[r2SCAN shifted to the HSE06 gap] SrScNpO6 [P-31c]: photon energy hν at the 1 per micron onset of direct absorption = 3.26 eV, computed absorption onset energy minus bandgap = 0.13 eV, photon energy hν at the 10 per micron onset of direct absorption = 4.16 eV, direct-transition absorption coefficient α(589 nm) = 0.00 per μm, photovoltaic efficiency limit of a 0.5 μm film from direct optical transitions = 2.0 %
[r²SCAN] Ti2CaSrO6 [No. 26]: vibrational Helmholtz energy A_vib at 50 K = 62 meV/atom, vibrational Helmholtz energy A_vib at 100 K = 61 meV/atom, vibrational Helmholtz energy A_vib at 200 K = 52 meV/atom, vibrational Helmholtz energy A_vib at 298 K = 35 meV/atom, vibrational Helmholtz energy A_vib at 600 K = -54 meV/atom, vibrational Helmholtz energy A_vib at 1000 K = -228 meV/atom
[r²SCAN] AlSr [No. 166]: volume = 37.2 Å^3/atom
[r²SCAN] Sr7W4O19 [C2/m]: energy above hull (E_hull) = 4 meV/atom, cohesive energy = 6.23 eV/atom, D_calc = 6.91 g/cc, spin-orbit-corrected formation energy per atom = -2.943 eV/atom
[r²SCAN] Pt4ScLa2Ge3 [No. 115]: real part of the dielectric function at 633 nm = 3.8, imaginary part of the dielectric function at 633 nm = 12
[r²SCAN] RhAg2TlF6 [No. 148]: electron band mass = 0.85 m_0
[PET-MAD-S 1.6 (machine-learned potential)] Zn2SnSeS3 [Cm]: transverse acoustic velocity vT in polycrystalline form = 2.457 km/s, Debye characteristic temperature from elastic data = 285.4 K
[r²SCAN] Zn3Au2Ni2 [No. 12]: incompressibility = 148 GPa
[r²SCAN] MgCoGa5 [P4/mmm]: hyperbolic bandwidth = 0.00 eV, average interband dielectric loss factor ε″ over the 800–2500 nm band = 46
[r2SCAN+rVV10] BaAuSe2 [P4mm]: Im ε_inter at ħω = 0.5 eV = 0.37, Im ε_inter at ħω = 0.75 eV = 3.3, Im ε_inter at ħω = 1 eV = 4.5, Im ε_inter at ħω = 1.25 eV = 5.0, Im ε_inter at ħω = 1.5 eV = 4.9, Im ε_inter at ħω = 2 eV = 6.8
[r²SCAN] SnCrO4 [No. 119]: TMF = 646 K, Curie–Weiss temperature = 643 K
[r²SCAN] AgHgAsS3 [Cc]: G-modulus = 15.6 GPa, elastic modulus = 40.9 GPa, Poisson's ratio = 0.31, D_calc = 5.85 g/cc, hydrostatic bulk modulus = 34.9 GPa, universal anisotropy = 1.1 [observed: density = 6.15 g/cm³ (laffittite, calculated from lattice parameters, X-ray)]